CoThF6 (space group R-3, No. 148) by r2SCAN+U => net moment 0.4 μB per atom
Ge0.34As0.05Te0.61 glass by HSE06 (remark: a learned potential made the glass) => calculated gap without tail states 1.211 eV
CoP2O6 (space group C2/c) by r2SCAN+U => rms displacement at 298 K (O, a) 0.104 Å, rms displacement at 298 K (O, b) 0.110 Å, rms displacement at 298 K (O, c) 0.107 Å
KCrO2 (space group R-3m), at 300 K by r2SCAN+U => lattice thermal conductivity 23 W/(m K), isotopically pure lattice thermal conductivity 23 W/(m K), lattice thermal conductivity in 100 nm grains 16 W/(m K), lattice thermal diffusivity 8.4 mm²/s, isochoric heat capacity 2.71 MJ/(m³ K), heat capacity weighted anharmonic linewidth percent of frequency 0.82
α-KrF2 (space group I4/mmm), at 4 GPa by SevenNet-0+D3(BJ) (machine-learned potential) => lowest optical phonon at the zone centre (negative if imaginary) 64.42 cm⁻¹
MnRhGeO6 (space group P42nm, No. 102) by r2SCAN+SOC => orbital moments (spins along c, Mn) -0.016 μB, orbital moments (spins along c, Rh) 0.048 μB, orbital moments (spins along a, Mn) -0.018 μB, orbital moments (spins along a, Rh) 0.042 μB
β-Ga2O3, substitutional magnesium impurity at the gallium site next to a substitutional zinc impurity at the gallium site by HSE06 (remark: the host may rearrange around Mg_Ga–Zn_Ga(+1)) => transition level above valence band (+1/0) 0.68 eV, transition level below conduction band (+1/0) 3.50 eV
Sn3S4 (space group C2/m) by HSE06+SOC => undoped conductivity over relaxation time (best conducting, 600 K) 0.0070 ×10¹⁸ per Ω m s, undoped conductivity over relaxation time (best conducting, 900 K) 0.13 ×10¹⁸ per Ω m s, undoped conductivity over relaxation time (second, 600 K) 0.0024 ×10¹⁸ per Ω m s, undoped conductivity over relaxation time (second, 900 K) 0.055 ×10¹⁸ per Ω m s, undoped conductivity over relaxation time (third, 600 K) 0.00099 ×10¹⁸ per Ω m s, undoped conductivity over relaxation time (third, 900 K) 0.027 ×10¹⁸ per Ω m s
α-AlF3 (space group R-3c), interstitial Ta by r2SCAN with HSE06 band edges => unpaired electrons (charge +5) 0.00, unpaired electrons (charge +4) 1, unpaired electrons (charge +2) 1, unpaired electrons (charge +1) 2, unpaired electrons (charge 0) 1, unpaired electrons (charge -1) 0.00
Ba4PuS6 (space group R-3c, No. 167) by r2SCAN+rVV10 => energy of formation -2.3 eV per atom
CdZn3Se2Te2 (11-20) surface (space group P3m1, No. 156), d_slab = 6.3 Å by HSE06 => surface electron affinity 3.3 eV
SrSc2O4 (space group Pnma), at 600 K by r2SCAN => lattice thermal conductivity 3.7 W/(m K), isotopically pure lattice thermal conductivity 3.7 W/(m K), lattice thermal conductivity in 100 nm grains 3.1 W/(m K), lattice thermal diffusivity 1.2 mm²/s, isochoric heat capacity 3.13 MJ/(m³ K), heat capacity weighted anharmonic linewidth percent of frequency 4.0
Ba2PdZn5 (space group Cmcm, No. 63) by r2SCAN => resistivity times mean free path along worst axis 33.2 ×10⁻¹⁶ Ω m²
Zr6GaSn (space group Pm-3, No. 200) by r2SCAN => states at the Fermi level 0.89 per eV per atom
SrBiCuSe3 (space group P21/m) by r2SCAN => r2SCAN gap without the coupling 0.96 eV
V5Cr (10-10) surface (space group P63/mmc, No. 194), d_slab = 8.5 Å by PBEsol => work function 4.4 eV
GeO2(100) (P42/mnm) on MoSe2(0001) (P63/mmc) by r2SCAN+rVV10 with HSE06 band edges => valence offset (film less substrate) -3.78 eV, conduction offset (film less substrate) -1.43 eV
K3Na2LiTeO6 (space group Cc, No. 9) by r2SCAN (remark: signs depend on the cell's orientation) => second-harmonic coefficient (d11) 0.63 pm/V, second-harmonic coefficient (d13) 0.18 pm/V, second-harmonic coefficient (d33) -0.10 pm/V, second-harmonic coefficient (d31) -0.04 pm/V, second-harmonic coefficient (d12) -0.02 pm/V, second-harmonic coefficient (d32) 0.01 pm/V
Sc5SiS4 (space group I4/m, No. 87), substitutional gallium impurity at the silicon site, substitution level 1/4 by HSE06 (remark: doubtful: it includes the strain energy of another functional's geometry) => substitution energy 0.6 eV
Ag3Cr2TiSe6 (space group C2/m) by HSE06 => calculated band gap 1.0 eV
NbS2 (space group Cmcm, No. 63) by r2SCAN+rVV10 => electrons per atom (filled shells, Nb 4d) 4.0, electrons per atom (filled shells, S 3p) 4.4, band centre from the valence band top (filled shells, S 3p) -3.03 eV
CuCoCr4S8 (space group F-43m, No. 216) by r2SCAN => site moments (Cu) -0.13 μB, site moments (Co) -2.27 μB, site moments (Cr) 2.68 μB
Ag2BeSnSe4 (space group I-42m, No. 121), holes by r2SCAN+SOC (remark: The undoped crystal's own electrons and holes change the coefficient by 10 μV/K or more up to 10¹⁸ per cm³ at 300 K, up to 10¹⁹ at 600 K and up to 10²⁰ at 900 K, and the second set's often at heavier doping and lower temperature too. Those values, of which some even have their sign reversed, hang on the gap, and on giving electrons and holes the same relaxation time. r2SCAN usually makes a gap too narrow. HSE06 gives these bands a gap of 0.64 eV) => Seebeck coefficient at 300 K (doping 1e+18 per cm³) 287 μV/K, Seebeck coefficient at 300 K (doping 1e+19 per cm³) 306 μV/K, Seebeck coefficient at 300 K (doping 1e+20 per cm³) 177 μV/K, Seebeck coefficient at 300 K (doping 1e+21 per cm³) 72 μV/K
MgNiIr2 (space group Cm, No. 8) by r2SCAN => mean interband ε2 from 800 to 2500 nm 59